Simulation summary

Formula; Space group; Theory; Remark; Total magnetic moment [μB/formula unit]
tetragonal Ta2MoCo; P4/mmm; r²SCAN; -; 1.23
orthorhombic LiAgSc2S4; Imma; r2SCAN+rVV10; -; 0.00
orthorhombic FePt2; Immm; SCAN; -; 3.84
Sr2ZnOsO6 double perovskite; -; r²SCAN; -; 2.0
tetragonal Fe2CoRhPd; I4mm; r²SCAN; -; 9.37
monoclinic Be8Si8Sb15Te; C2; HSEsol; -; 0.00
BaTb2O4; Pnma; r²SCAN; 4f moments left out; 0.00
BaHfN2; P4/nmm; r²SCAN; -; 0.00